DFT results

silicon(IV) oxide (C2, #5) by Vashishta (force field) → volume of the conventional unit cell 405.4 Å³, number of formula units Z 8
Ir8Sc7K15O30 (C2/m, #12) by HSE06 → volume of the conventional unit cell 1571 Å³, number of formula units Z 2, volume per atom 13.09 Å³
La2MgSiO6 (I4/m, #87) by HSE06 → volume of the conventional unit cell (Z = 2) 219.3 Å³
CrAlCa2F10 (P-1, #2) by r²SCAN → volume of the conventional unit cell 189.9 Å³, number of atoms in the cell 14
potassium antimony hexafluoride (R-3, #148) by r²SCAN → volume of the conventional unit cell (hexagonal axes) 357.4 Å³, number of formula units Z 3, volume per atom 14.89 Å³
stannite Cu2CdGeSe4 (I-42m) by PBEsol → volume of the conventional unit cell (16 atoms) 363.3 Å³
Zr3N2 (R-3c, #167) by HSE06 → volume of the conventional unit cell (hexagonal axes) 427.8 Å³, number of atoms in the cell 30
AlScBaB2O7 (R3, #146) by optB88-vdW → volume of the conventional unit cell (hexagonal axes) 589.5 Å³, number of formula units Z 3
Cs2SiH6 (Fm-3m, #225) by LDA → volume of the conventional unit cell 551.7 Å³, number of formula units Z 4
SnAl2Te (I-42d, #122) by PBEsol → volume of the conventional unit cell (Z = 4) 480.1 Å³
Rh3Y2Ge5 (Ibam, #72) by r²SCAN → volume of the conventional unit cell 709.2 Å³, number of atoms in the cell 40, volume per atom 17.73 Å³
VCsSSe2 (P-1, #2) by HSE06 → volume of the conventional unit cell 307.4 Å³, number of formula units Z 2